Mo3Mn3N (space group Fd-3m); DFT (r2SCAN); E_hull 34 meV per atom; energy of cohesion 4.66 eV/atom; DOS at EF 0.40 per eV per atom; Sommerfeld constant without mass enhancement 6.65 mJ/(mol K²); density ρ 8.65 g/cc
Ba5SbP2 (space group I4/mcm); r2SCAN+rVV10; E_hull 0.0 meV per atom; energy of cohesion 3.86 eV/atom; DOS at EF 0.09 per eV per atom; Sommerfeld constant without mass enhancement 1.68 mJ/(mol K²); density ρ 4.82 g/cc; heat of formation with spin-orbit effects included -1.236 eV/atom
Zr3RuGa3 (space group C2/m); DFT (r2SCAN); E_hull 73 meV per atom; energy of cohesion 5.20 eV/atom; DOS at EF 0.65 per eV per atom; Sommerfeld constant without mass enhancement 10.64 mJ/(mol K²); density ρ 7.52 g/cc
Pt4B (space group Ccce); DFT (r2SCAN); E_hull 82 meV per atom; energy of cohesion 5.89 eV/atom; DOS at EF 0.41 per eV per atom; Sommerfeld constant without mass enhancement 4.80 mJ/(mol K²); density ρ 18.38 g/cc; heat of formation with spin-orbit effects included -0.076 eV/atom
VAu8Al2 (space group Cm); DFT (r2SCAN); E_hull 73 meV per atom; energy of cohesion 3.72 eV/atom; DOS at EF 0.34 per eV per atom; Sommerfeld constant without mass enhancement 8.9 mJ/(mol K²); density ρ 14.59 g/cc; heat of formation with spin-orbit effects included -0.170 eV/atom
Sr2Rh2Al (space group C2/c); DFT (r2SCAN); E_hull 51 meV per atom; energy of cohesion 4.15 eV/atom; DOS at EF 0.39 per eV per atom; Sommerfeld constant without mass enhancement 4.65 mJ/(mol K²); density ρ 5.85 g/cc
ScFe2CP (space group Cmcm); DFT (r2SCAN); E_hull 72 meV per atom; energy of cohesion 5.48 eV/atom; DOS at EF 0.25 per eV per atom; Sommerfeld constant without mass enhancement 2.95 mJ/(mol K²); density ρ 5.49 g/cc
TiVMo (space group Imma); DFT (r2SCAN); E_hull 65 meV per atom; energy of cohesion 5.03 eV/atom; DOS at EF 1.15 per eV per atom; Sommerfeld constant without mass enhancement 8.10 mJ/(mol K²); density ρ 6.87 g/cc
Mg2MnAu9 (space group P4/mmm); DFT (r2SCAN); E_hull 30 meV per atom; energy of cohesion 3.44 eV/atom; DOS at EF 0.31 per eV per atom; Sommerfeld constant without mass enhancement 8.8 mJ/(mol K²); density ρ 15.05 g/cc; heat of formation with spin-orbit effects included -0.332 eV/atom
YPt3P (space group I4mm); DFT (r2SCAN); E_hull 0.0 meV per atom; energy of cohesion 6.01 eV/atom; DOS at EF 0.35 per eV per atom; Sommerfeld constant without mass enhancement 4.15 mJ/(mol K²); density ρ 13.52 g/cc; heat of formation with spin-orbit effects included -1.078 eV/atom
Ti6Rh5Pt (space group Immm); DFT (r2SCAN); E_hull 30 meV per atom; energy of cohesion 5.90 eV/atom; DOS at EF 0.91 per eV per atom; Sommerfeld constant without mass enhancement 25.7 mJ/(mol K²); density ρ 9.29 g/cc; heat of formation with spin-orbit effects included -0.814 eV/atom
Ti5Fe4Ga (space group P4/mmm); DFT (r2SCAN); E_hull 26 meV per atom; energy of cohesion 4.77 eV/atom; DOS at EF 0.55 per eV per atom; Sommerfeld constant without mass enhancement 12.9 mJ/(mol K²); density ρ 6.35 g/cc
SrCoSi2 (space group R-3m); DFT (r2SCAN); E_hull 58 meV per atom; energy of cohesion 4.42 eV/atom; DOS at EF 0.48 per eV per atom; Sommerfeld constant without mass enhancement 4.52 mJ/(mol K²); density ρ 4.50 g/cc
Tb5Tl3 (space group P63/mcm); DFT (r2SCAN) (remark: 4f levels left out); E_hull 18 meV per atom; DOS at EF 1.13 per eV per atom; Sommerfeld constant without mass enhancement 21.28 mJ/(mol K²); density ρ 9.96 g/cc; heat of formation with spin-orbit effects included -0.490 eV/atom
La2MnCo3 (space group Cmcm); DFT (r2SCAN); E_hull 194 meV per atom; energy of cohesion 4.13 eV/atom; DOS at EF 0.90 per eV per atom; Sommerfeld constant without mass enhancement 12.72 mJ/(mol K²); density ρ 7.91 g/cc
Pt3Si (space group Pnma); DFT (r2SCAN); E_hull 45 meV per atom; energy of cohesion 5.96 eV/atom; DOS at EF 0.23 per eV per atom; Sommerfeld constant without mass enhancement 2.16 mJ/(mol K²); density ρ 17.16 g/cc; heat of formation with spin-orbit effects included -0.490 eV/atom; vs expt.: density 17.19 g/cm³ (β, CFe3 type); Pt3Si (phase not stated): formation enthalpy -211 kJ/mol (298 K)
Nb3W5 (space group Im-3m); DFT (r2SCAN); E_hull 12 meV per atom; energy of cohesion 7.44 eV/atom; DOS at EF 0.44 per eV per atom; Sommerfeld constant without mass enhancement 8.32 mJ/(mol K²); density ρ 15.04 g/cc; heat of formation with spin-orbit effects included -0.037 eV/atom
Y2Ir3AuGe4 (space group P-4m2); DFT (r2SCAN); E_hull 77 meV per atom; energy of cohesion 5.56 eV/atom; DOS at EF 0.45 per eV per atom; Sommerfeld constant without mass enhancement 10.7 mJ/(mol K²); density ρ 11.31 g/cc; heat of formation with spin-orbit effects included -0.707 eV/atom
CaMn4P2 (space group Cmmm); DFT (r2SCAN); E_hull 124 meV per atom; energy of cohesion 3.69 eV/atom; DOS at EF 0.38 per eV per atom; Sommerfeld constant without mass enhancement 6.30 mJ/(mol K²); density ρ 4.70 g/cc
LiTlVI6 (space group C2); r2SCAN+U+rVV10; E_hull 95 meV per atom; DOS at EF 0.52 per eV per atom; Sommerfeld constant without mass enhancement 11.07 mJ/(mol K²); density ρ 5.37 g/cc; heat of formation with spin-orbit effects included -0.621 eV/atom
Ni5SiSe2 (space group I4/mmm); r2SCAN+rVV10; E_hull 0.0 meV per atom; energy of cohesion 4.77 eV/atom; DOS at EF 0.42 per eV per atom; Sommerfeld constant without mass enhancement 8.00 mJ/(mol K²); density ρ 7.13 g/cc
BaCuS2 (space group P4/nmm); DFT (r2SCAN); E_hull 0.0 meV per atom; energy of cohesion 4.32 eV/atom; DOS at EF 0.42 per eV per atom; Sommerfeld constant without mass enhancement 3.96 mJ/(mol K²); density ρ 4.85 g/cc
Hf3VSe8 (space group R-3m); r2SCAN+rVV10; E_hull 51 meV per atom; energy of cohesion 5.21 eV/atom; DOS at EF 0.26 per eV per atom; Sommerfeld constant without mass enhancement 7.4 mJ/(mol K²); density ρ 6.80 g/cc; heat of formation with spin-orbit effects included -1.324 eV/atom
AgAu6Sn8 (space group R-3); DFT (r2SCAN); E_hull 87 meV per atom; energy of cohesion 3.32 eV/atom; DOS at EF 0.34 per eV per atom; Sommerfeld constant without mass enhancement 12.2 mJ/(mol K²); density ρ 10.31 g/cc; heat of formation with spin-orbit effects included -0.027 eV/atom